First-principles data

scheelite-type hafnium germanate | HSE06 | unit cell volume (24 atoms) 247.4 Å³
Li3Lu2ScPt3Si3 (Imm2, #44) | r2SCAN | unit cell volume (Z = 2) 371.8 Å³
Pd3Sb2P (Cmc2_1, #36) | r2SCAN | unit-cell volume (24 atoms) 448.8 Å³
Al4NP2Sb (P-4m2, #115) | AM05 | unit cell volume (8 atoms) 151.8 Å³ | volume per atom 18.98 Å³
NiGe (nickel germanide) (P6_3/mmc, #194) | PBEsol | conventional cell volume 54.48 Å³ | number of formula units Z 2 | volume per atom 13.62 Å³
NaTiH4 (P4/mmm, #123) | r2SCAN | unit cell volume (6 atoms) 53.70 Å³
Co2PtCu2 (P4/mmm, #123) | r2SCAN | conventional cell volume (Z = 4) 242.6 Å³
InAlPSb (Pmm2, #25) | PET-OMat-S (machine-learned potential) | volume of the conventional unit cell (12 atoms) 330.6 Å³
CdZnS2 (P3m1) | r2SCAN | cell volume V 89.10 Å³ | number of formula units Z 1
BaOs2O6 (P-31m) | SevenNet-l3i5 (machine-learned potential) | unit cell volume (9 atoms) 140.3 Å³ | volume per atom 15.59 Å³
BiGe4Te5 (Immm) | r2SCAN+rVV10 | unit-cell volume (Z = 2) 550.8 Å³ | volume per atom 27.54 Å³
Zr8Co3Ni (P422, #89) | PBEsol | volume of the conventional unit cell 211.3 Å³ | number of atoms in the cell 12
Rb4Pd (Cmcm, #63) | r2SCAN+rVV10 | volume of the conventional unit cell (Z = 4) 1310 Å³
KAgReCl6 (P42/mmc) | r2SCAN | unit cell volume (Z = 2) 511.9 Å³ | volume per atom 28.44 Å³
LaMg2Ni3 (P6/mmm, #191) | r2SCAN | unit cell volume (Z = 1) 107.3 Å³
Li3BiO4 (I-43m, #217) | MACE-MPA-0 (machine-learned potential) | volume of the unit cell 688.8 Å³ | number of atoms in the cell 64
La4N2O3 (C2/m, #12) | PBEsol | unit-cell volume (Z = 2) 338.1 Å³
In2GaAlO6 (R3, #146) | PBEsol | unit cell volume (hexagonal axes, 30 atoms) 326.1 Å³ | volume per atom 10.87 Å³
Co(H2PO2)Cl·H2O (Pbca) | r2SCAN+rVV10 | unit-cell volume 885.6 Å³ | number of formula units Z 8 | volume per atom 11.07 Å³
Ba6PdIn (C2/m, #12) | r2SCAN+rVV10 | volume of the unit cell (16 atoms) 855.7 Å³
Pd5InSb (P4/mmm, #123) | PBEsol | unit cell volume 118.4 Å³ | number of formula units Z 1
Li2NiIn (F-43m, #216) | PBEsol | cell volume 229.2 Å³ | number of formula units Z 4
In7AlN6Sb2 (Pm, #6) | r2SCAN | cell volume 311.1 Å³ | number of formula units Z 1 | volume per atom 19.44 Å³
SrCaPt2Zn (Imm2, #44) | AM05 | unit-cell volume 217.9 Å³ | number of formula units Z 2 | volume per atom 21.79 Å³